Computed values

Calculations on Ba4MgZn3Al2 [Cm] with LDA yield a unit cell volume of 553.2 Å³ and a number of atoms in the cell of 20.
Calculations on B1 CTh with vdW-DF3-opt2 yield a volume of the unit cell (8 atoms) of 151.1 Å³.
With revPBE, we obtain for cubic C3Si5 [P-43m] a unit cell volume of 102.6 Å³ and a number of formula units Z of 1.
Calculations on CaLaPuO6 [P-31c] with r2SCAN+U yield a conventional cell volume of 280.6 Å³ and a number of formula units Z of 2.
With vdW-DF-C09, we obtain for tetragonal MoSi2Ta2 [P4/mbm] a cell volume V (Z = 2) of 151.9 Å³.
With GGA-PBEsol, we obtain for orthorhombic AsCu4La2P3 [Amm2] a unit cell volume of 337.4 Å³, a number of formula units Z of 2 and a volume per atom of 16.87 Å³.
With PBEsol+D3(BJ), we obtain for chalcopyrite CuGaTe2 a unit-cell volume (16 atoms) of 420.9 Å³.
With GFN1-xTB (tight binding), we obtain for trigonal GeSn [P3m1] a cell volume V of 228.2 Å³ and a number of formula units Z of 4.
Calculations on Na2YNpO6 [P21/c] with r²SCAN yield a unit cell volume of 272.4 Å³ and a number of atoms in the cell of 20.
With r²SCAN, we obtain for LaZnO [R-3m] a unit-cell volume (hexagonal axes) of 365.6 Å³, a number of atoms in the cell of 18 and a volume per atom of 20.31 Å³.
Calculations on cubic FeH6Zr [F-43m] with r²SCAN yield a unit cell volume (32 atoms) of 238.4 Å³ and a volume per atom of 7.450 Å³.
With GGA-PBEsol, we obtain for monoclinic AuInNi4 [C2/m] a cell volume V of 154.7 Å³ and a number of atoms in the cell of 12.
Calculations on tetragonal BRu [I41md] with GGA-PBEsol yield a cell volume V of 79.88 Å³ and a number of atoms in the cell of 8.
Calculations on tetragonal As4CdGaInSn [I-4] with HISS yield a volume of the unit cell (Z = 2) of 421.9 Å³.
Calculations on tetragonal Al2LiPS2 [I-4m2] with r²SCAN yield a unit cell volume of 239.3 Å³ and a number of formula units Z of 2.
With BEEF-vdW, we obtain for tetragonal BiPd6Sc [P4/mmm] a cell volume V of 138.2 Å³, a number of formula units Z of 1 and a volume per atom of 17.27 Å³.
Calculations on trigonal MoN2Zn [P-3m1] with GGA-PBEsol yield a cell volume V (Z = 4) of 158.6 Å³ and a volume per atom of 9.913 Å³.
With r²SCAN, we obtain for hexagonal CoGaTi [P-62m] a volume of the unit cell (Z = 3) of 121.0 Å³.
With HSE06, we obtain for tetragonal BaGeMg [P4/nmm] a cell volume V of 173.4 Å³ and a number of atoms in the cell of 6.
With r²SCAN, we obtain for low-cristobalite AlO4P a unit-cell volume of 352.6 Å³, a number of formula units Z of 4 and a volume per atom of 14.69 Å³.
Calculations on Ca3Au [Pnma] with MACE-MPA-0 (machine-learned potential) yield a cell volume (16 atoms) of 527.4 Å³.
Calculations on tetragonal AlCr3GaMn [P4mm] with GGA-PBE yield a volume of the conventional unit cell (Z = 1) of 74.29 Å³ and a volume per atom of 12.38 Å³.
With r²SCAN, we obtain for V2NiGe [P21/m] a unit cell volume of 101.8 Å³ and a number of atoms in the cell of 8.
Calculations on hexagonal Ag3AuIn2 [P-6m2] with PET-OMAD-S (machine-learned potential) yield a unit cell volume of 111.5 Å³ and a number of formula units Z of 1.
Calculations on tetragonal GaSiTe2Zr2 [P-4m2] with r²SCAN yield a cell volume V of 141.1 Å³, a number of atoms in the cell of 6 and a volume per atom of 23.52 Å³.
Calculations on orthorhombic C3Co3La3Mg [Pmmm] with r²SCAN yield a cell volume (10 atoms) of 190.5 Å³.
Calculations on monoclinic CdGe2Hg3P8Si2 [C2] with GGA-PBEsol yield a unit cell volume of 701.9 Å³ and a number of atoms in the cell of 32.
With r2SCAN+U+rVV10, we obtain for Mn2Ge3O8 [P63mc] a conventional cell volume (Z = 2) of 282.1 Å³.
Calculations on rhombohedral CuInO2 [R3m] with GGA-PBE yield a unit cell volume (hexagonal axes, 12 atoms) of 171.5 Å³ and a volume per atom of 14.29 Å³.
Calculations on monoclinic Ga3N4Sc [Cm] with r²SCAN yield a volume of the unit cell of 368.3 Å³, a number of formula units Z of 4 and a volume per atom of 11.51 Å³.
Calculations on NaIn2I3 [Immm] with r²SCAN yield a cell volume (12 atoms) of 477.4 Å³.
Calculations on Ag2PdO2 [Immm] with rSCAN yield a conventional cell volume (10 atoms) of 135.8 Å³.